Simulation summary

NbWMo (No. 42) was studied in r²SCAN, where its average volume per atom equals 16.4 Å³/atom.
Within r2SCAN+rVV10, Bi2O3 (P-421c) is found to have a calculated smallest direct gap of 1.96 eV. Experiment gives Bi2O3 (P-421c) a band gap of 2.58 eV (β, tetragonal).
Within r2SCAN with HSE06 band edges, S on O's site in InSiO3 (P-31m) (remark: further charges may be stable) is found to have an E(1+/0) - E_VBM of 1.66 eV, an E_CBM - E(1+/0) of 2.70 eV, an E(0/2-) - E_VBM of 4.33 eV and an E_CBM - E(0/2-) of 0.02 eV.
Mg3CdSb8 (No. 1) was studied in r2SCAN+rVV10, where its formation energy from the elements equals -0.14 eV per atom.
WPtNi6 (No. 123) was studied in RPA@r2SCAN, where its formation energy from the elements equals -0.04 eV per atom.
Within HSE06, the (010) face of Sr2ZnNAs (No. 11) (8.0 Å film) is found to have a γ_surf of 0.98 J/m2.
KGeF6 (R-3m) was studied in HSE06, where its calculated bandgap energy equals 0.00 eV.
Ba2Pt4In3Sb (P-4m2) was studied in r²SCAN, where its N(E_F) with SOC equals 0.38 per eV per atom.
Within r²SCAN, HfPtAu (No. 123) is found to have a resistivity × MFP, worst axis of 26.0 ×10⁻¹⁶ Ω m².
Within r²SCAN, LiSrB9O15 (R3c) is found to have a Sr NQCC (absolute value) of 41.3 MHz and a highest nuclear quadrupole resonance frequency of strontium of 6.88 MHz.
Within r²SCAN, WPt2Ag (No. 123) is found to have a spectral position of the reflectivity minimum of 490 nm and a R_min at the reflectivity dip of 54 %.
BaAgGa2Si (No. 44) was studied in r²SCAN, where its ε′(633 nm) equals 7.9 and its imaginary dielectric function ε_2(633 nm) equals 18.
Within r2SCAN shifted to the HSE06 gap, barium titanate (No. 11) is found to have a n(0) of 1.80, an optical dielectric constant of 3.25, a real refractive index (589 nm) of 1.84, a long-wavelength refractive-index anisotropy of 0.085, a birefringence (λ = 589 nm) of 0.091 and a V_d of 36. In experiments on BaTiO3 (P4mm), the electronic permittivity is 5.8 (square of refractive index). In experiments on BaTiO3 (cubic), the refractive index is 2.42 (single crystal, above 130 C). In experiments on BaTiO3 (tetragonal, P4mm), the size of the birefringence is 0.055 (single crystal, 298 K, negative, n_c - n_a = -0.055).
Within r²SCAN, CoNi9Cu2 (No. 123) is found to have a relative change in magnetic moment per unit volumetric strain, (dM/M)/(dV/V) of 0.78 and a B of 209 GPa.
Within r²SCAN, CaRhAlSi2 (I-4m2) is found to have a resistivity × MFP, worst axis of 29.5 ×10⁻¹⁶ Ω m².
Sr2RuNbO6 (No. 87) was studied in r²SCAN, where its average Bader volume of Sr equals 15.9 Å3, its average Bader volume of Ru equals 11.2 Å3, its average Bader volume of Nb equals 8.8 Å3 and its average Bader volume of O equals 12.3 Å3.
Within r²SCAN, the 121Sb Mössbauer parameters of Ti4SiC2Sb (No. 187) is found to have a δ_IS (Sb, rel. to InSb) of -0.04 mm/s, a quadrupole coupling eQV_zz at the Sb site of 11.60 mm/s, a V_zz(Sb) of -26.5 ×10²¹ V/m² and an asymmetry parameter η of the Sb EFG tensor of 0.00.
Within r²SCAN, europium perchlorate (No. 176) is found to have a site-projected magnetic moment of Eu of 6.08 Bohr magnetons.
CrIrO4 (No. 13) was studied in r2SCAN+U, where its NN Cr–O separation equals 1.93 Å and its NN Ir–O separation equals 1.95 Å.
NiTa2O6 (Pbcn) was studied in r2SCAN+U, where its K_0 equals 201 GPa.
amorphous Ge10Sb5Se66Te19 was studied in r2SCAN+rVV10 (remark: a learned potential made the glass), where its density (d) equals 4.715 g cm⁻³, its elastic modulus equals 16.121 GPa, its mean coordination equals 2.323, its average nearest-neighbor bond length equals 2.494 Å and its energy of formation equals -0.032 eV per atom.
sudovikovite (platinum diselenide) was studied in HSE06 with spin–orbit coupling, where its S (undoped, 300 K) equals -98 μV K⁻¹, its S (undoped, 600 K) equals -110 μV K⁻¹ and its S (undoped, 900 K) equals -106 μV K⁻¹.
CuInHfS3 (Cmcm) (temperature: 900, bands: hse06, carriers: electrons, doping: 19) was studied in r2SCAN's bands fitted to HSE06's (with spin-orbit coupling), where its HSE06 band gap of the underlying bands, including spin–orbit coupling equals 1.46 eV.
Within r²SCAN, Sc7RhCl12 (No. 148) is found to have a V_zz(Rh) of 14.6 ×10²¹ V/m² and an asymmetry parameter η of the Rh EFG tensor of 0.24.
The (010) face of AgCu5 (No. 65) (21.9 Å film) was studied in HSE06, where its work function φ equals 4.22 eV.
Within r2SCAN with spin–orbit coupling, holes in cubic nickel diphosphide (remark: The undoped crystal's own electrons and holes change the coefficient by 10 μV/K or more up to 10²⁰ per cm³ at 300 K, up to 10²⁰ at 600 K and up to 10²¹ at 900 K, and the second set's often at heavier doping and lower temperature too. Those values hang on the overlap, and on giving electrons and holes the same relaxation time. r2SCAN can close a real gap. HSE06 gives these bands no gap) is found to have a thermoelectric power at room temperature and a carrier density of 1e+18 cm⁻³ of 86 μV K⁻¹, a thermoelectric power at room temperature and a carrier density of 1e+19 cm⁻³ of 88 μV K⁻¹, a thermoelectric power at room temperature and a carrier density of 1e+20 cm⁻³ of 98 μV K⁻¹ and a thermoelectric power at room temperature and a carrier density of 1e+21 cm⁻³ of 54 μV K⁻¹.
Au3VSe4 (P-43m) (+0.75% biaxial strain in the (110) plane) was studied in PET-MAD-S 1.6 (machine-learned potential), where its lowest zone-center optical phonon frequency (negative if imaginary) equals 19.09 1/cm.
tantalum tetratelluride (No. 124) was studied in r2SCAN+rVV10, where its absorptive part of the interband relative permittivity at 3 eV equals 14 and its absorptive part of the interband relative permittivity at 5 eV equals 9.3.
The neutral v_O defect in Sr2BiAlO6 (No. 225) (O-rich) was studied in r²SCAN, where its ΔE_f equals 1.81 eV.
Within rVV10, Hf2TiSSe5 (No. 8) (at 1.5 GPa) is found to have an average volume per atom of 23.3 Å³/atom.
Within PET-OMat-S (machine-learned potential), Mg2RhAu4 (No. 139) (remark: without LO-TO splitting) is found to have a highest Γ-point phonon frequency of 245 1/cm.
Holes in BiMg2InO6 (No. 146) was studied in HSE06 with spin–orbit coupling, where its maximum PF/τ at room temperature equals 28 ×10¹⁰ W/(m K² s), its maximum PF/τ at 600 K equals 37 ×10¹⁰ W/(m K² s) and its maximum PF/τ at 900 K equals 37 ×10¹⁰ W/(m K² s).